At the HSE06 with spin–orbit coupling level, electrons in tetragonal AgVF6 (space group P4_2/mcm) (remark: The electrons are so heavy that they may hop rather than move in bands, which the calculation assumes) shows a maximum power factor per unit relaxation time (PF/τ) at 300 K of 5.8 ×10¹⁰ W/(m K² s), a maximum power factor per unit relaxation time (PF/τ) at 600 K of 4.4 ×10¹⁰ W/(m K² s) and a maximum power factor per unit relaxation time (PF/τ) at 900 K of 3.4 ×10¹⁰ W/(m K² s).

According to HSE06 with spin–orbit coupling, electrons in tetragonal CsAuBr3 perovskite (space group I4/mmm) has a maximum power factor per unit relaxation time (PF/τ) at 300 K of 20 ×10¹⁰ W/(m K² s), a maximum power factor per unit relaxation time (PF/τ) at 600 K of 36 ×10¹⁰ W/(m K² s) and a maximum power factor per unit relaxation time (PF/τ) at 900 K of 48 ×10¹⁰ W/(m K² s).

At the r2SCAN with spin–orbit coupling level, electrons in LiBF4 (space group P3121) shows a maximum power factor per unit relaxation time (PF/τ) at 300 K of 3.5 ×10¹⁰ W/(m K² s), a maximum power factor per unit relaxation time (PF/τ) at 600 K of 10 ×10¹⁰ W/(m K² s) and a maximum power factor per unit relaxation time (PF/τ) at 900 K of 18 ×10¹⁰ W/(m K² s).

At the r2SCAN with spin–orbit coupling level, holes in orthorhombic CdZn4Se4S (space group Imm2) shows a maximum power factor per unit relaxation time (PF/τ) at 300 K of 7.1 ×10¹⁰ W/(m K² s), a maximum power factor per unit relaxation time (PF/τ) at 600 K of 25 ×10¹⁰ W/(m K² s) and a maximum power factor per unit relaxation time (PF/τ) at 900 K of 50 ×10¹⁰ W/(m K² s).

According to r2SCAN with spin–orbit coupling, holes in monoclinic Cu2In2TeS3 (space group C2) (remark: The undoped crystal's own electrons and holes change the coefficient by 10 μV/K or more up to 10¹⁹ per cm³ at 600 K and up to 10²⁰ at 900 K, and the second set's often at heavier doping and lower temperature too. Those values, of which some even have their sign reversed, hang on the gap, and on giving electrons and holes the same relaxation time. r2SCAN usually makes a gap too narrow. HSE06 gives these bands a gap of 1.01 eV) has a maximum power factor per unit relaxation time (PF/τ) at 300 K of 16 ×10¹⁰ W/(m K² s), a maximum power factor per unit relaxation time (PF/τ) at 600 K of 44 ×10¹⁰ W/(m K² s) and a maximum power factor per unit relaxation time (PF/τ) at 900 K of 62 ×10¹⁰ W/(m K² s).

At the r2SCAN with spin–orbit coupling level, electrons in monoclinic scandium orthovanadate (space group P2/c) shows a maximum power factor per unit relaxation time (PF/τ) at 300 K of 16 ×10¹⁰ W/(m K² s), a maximum power factor per unit relaxation time (PF/τ) at 600 K of 27 ×10¹⁰ W/(m K² s) and a maximum power factor per unit relaxation time (PF/τ) at 900 K of 30 ×10¹⁰ W/(m K² s).

At the HSE06 with spin–orbit coupling level, electrons in orthorhombic germanium(IV) oxide (space group Ama2) shows a maximum power factor per unit relaxation time (PF/τ) at 300 K of 2.9 ×10¹⁰ W/(m K² s), a maximum power factor per unit relaxation time (PF/τ) at 600 K of 8.0 ×10¹⁰ W/(m K² s) and a maximum power factor per unit relaxation time (PF/τ) at 900 K of 14 ×10¹⁰ W/(m K² s).

At the HSE06 with spin–orbit coupling level, electrons in orthorhombic Sr2AuN (space group Cmcm) shows a maximum power factor per unit relaxation time (PF/τ) at 300 K of 26 ×10¹⁰ W/(m K² s), a maximum power factor per unit relaxation time (PF/τ) at 600 K of 37 ×10¹⁰ W/(m K² s) and a maximum power factor per unit relaxation time (PF/τ) at 900 K of 34 ×10¹⁰ W/(m K² s).

At the HSE06 with spin–orbit coupling level, holes in tetragonal BeCdSn2As4 (space group I-4) shows a maximum power factor per unit relaxation time (PF/τ) at 300 K of 7.2 ×10¹⁰ W/(m K² s), a maximum power factor per unit relaxation time (PF/τ) at 600 K of 27 ×10¹⁰ W/(m K² s) and a maximum power factor per unit relaxation time (PF/τ) at 900 K of 55 ×10¹⁰ W/(m K² s).

According to r2SCAN with spin–orbit coupling, electrons in triclinic Ba2VO2F5 (space group P-1) (remark: The electrons are so heavy that they may hop rather than move in bands, which the calculation assumes) has a maximum power factor per unit relaxation time (PF/τ) at 300 K of 1.4 ×10¹⁰ W/(m K² s), a maximum power factor per unit relaxation time (PF/τ) at 600 K of 0.89 ×10¹⁰ W/(m K² s) and a maximum power factor per unit relaxation time (PF/τ) at 900 K of 0.70 ×10¹⁰ W/(m K² s).

At the HSE06 with spin–orbit coupling level, electrons in TeO2 (space group Pmc21) shows a maximum power factor per unit relaxation time (PF/τ) at 300 K of 14 ×10¹⁰ W/(m K² s), a maximum power factor per unit relaxation time (PF/τ) at 600 K of 34 ×10¹⁰ W/(m K² s) and a maximum power factor per unit relaxation time (PF/τ) at 900 K of 53 ×10¹⁰ W/(m K² s).

At the HSE06 with spin–orbit coupling level, holes in triclinic RuMo2Se4 (space group P-1) shows a maximum power factor per unit relaxation time (PF/τ) at 300 K of 4.2 ×10¹⁰ W/(m K² s), a maximum power factor per unit relaxation time (PF/τ) at 600 K of 13 ×10¹⁰ W/(m K² s) and a maximum power factor per unit relaxation time (PF/τ) at 900 K of 22 ×10¹⁰ W/(m K² s).